DFT results

formula  space group  system  functional  result
CsF3  R-3m  -  DD-r2SCANH with spin-orbit coupling  DD-r2SCANH minimum direct gap minus fundamental gap 0.05 eV
YMn2AsN  Cmcm  -  r2SCAN  net magnetization 0.0 Bohr magnetons per atom
Ca2TiReO6  P2_1/c  -  r2SCAN  cell volume per atom 11 A^3/atom
Pb2Si  Fm-3m  -  PET-OMAD-S (machine-learned potential)  bulk modulus B 43 GPa
Hf3Mo3C2N4  P3m1  ε_biax = -0.75% in the (11-20) plane  PET-MAD-S 1.6 (machine-learned potential)  strain energy 2.421 meV per atom; average in-plane normal stress (+ tensile, − compressive) -4.474 GPa
ZrHf3O8  P2/m  -  PBE0@PBE  computed max. energy gap near E_F 6.468 eV; computed gap between the highest occupied and lowest unoccupied levels 6.468 eV
Na5La3O7  I-4m2  -  r2SCAN+rVV10  E_form -2.6 eV/atom
Hg2AsBr  Pmma  -  r2SCAN+D4  electron effective mass m* 0.11 m_0
UMn3B2  P6/mmm  -  r2SCAN  net magnetization 0.6 Bohr magnetons per atom
full-Heusler Fe2NbAl  -  -  PBE  mass density 7.44 g/cm3; energy above the lowest-energy combination of other phases -122 meV per atom; cohesive energy 5.46 eV/atom
K2AgVS4  Fddd  -  r2SCAN+rVV10  mass density 2.94 g/cm3; energy above the lowest-energy combination of other phases 43 meV per atom; cohesive energy 3.84 eV/atom
Ge3Mo4S11  P3  -  r2SCAN+rVV10  mass density 4.14 g/cm3; energy above the lowest-energy combination of other phases 61 meV per atom; cohesive energy 4.59 eV/atom